DFT results

rVV10 gives Co5B2 (Cmmm) (remark: doubtful: it relaxed to a cell whose proportions differ from the given one's by over 8%) a cell volume V of 130.5 Å³ and a number of formula units Z of 2.

r2SCAN gives LiNbO3-type ZnTiO3 (R3c, #161) a cell volume V (hexagonal axes) of 307.8 Å³ and a number of formula units Z of 6.

PBE gives rock-salt RbCl (Fm-3m, #225) a cell volume V of 301.2 Å³ and a number of formula units Z of 4.

SG4 predicts that Zr2InSn (P4/mmm) has a cell volume V (4 atoms) of 85.82 Å³.

r²SCAN+U predicts that rhombohedral TlFe(BO3)2 (R-3, #148) has a cell volume V (hexagonal axes, Z = 3) of 306.3 Å³ and a volume per atom of 10.21 Å³.

LDA predicts that hexagonal TaSi2C3 (P63mc, #186) has a cell volume V of 136.1 Å³ and a number of formula units Z of 2.

HSE06 predicts that monoclinic La6As2SbBiP2 (C2/m, #12) has a cell volume V (24 atoms) of 742.9 Å³.

r2SCAN predicts that rhombohedral CdZn3S4 (R3m, #160) has a cell volume V (hexagonal axes) of 502.2 Å³ and a number of formula units Z of 3.

PBEsol gives monoclinic NaNiSe2 (C2/c, #15) a cell volume V of 330.5 Å³ and a number of atoms in the cell of 16.

MACE-MPA-0 (machine-learned potential) gives tetragonal Zr2CN (P4/nmm, #129) a cell volume V (Z = 2) of 101.6 Å³ and a volume per atom of 12.70 Å³.

MACE-MPA-0 (machine-learned potential) predicts that tetragonal Os4Ga (I4/m, #87) has a cell volume V (Z = 2) of 141.3 Å³.

r2SCAN predicts that hexagonal Zr4RuAlC2 (P-6m2, #187) has a cell volume V (Z = 1) of 131.8 Å³ and a volume per atom of 16.47 Å³.

PBEsol gives orthorhombic LaAu2ZnSn (F222, #22) a cell volume V (20 atoms) of 438.2 Å³.

GFN1-xTB (tight binding) predicts that TiSi3C4 (P3m1) has a cell volume V of 90.45 Å³ and a number of atoms in the cell of 8.

r2SCAN gives hexagonal Zr2V3Ni (P63/mmc, #194) a cell volume V (12 atoms) of 190.1 Å³ and a volume per atom of 15.84 Å³.

LDA gives trigonal HfPtS4 (P-3m1, #164) a cell volume V of 115.1 Å³, a number of formula units Z of 1 and a volume per atom of 19.18 Å³.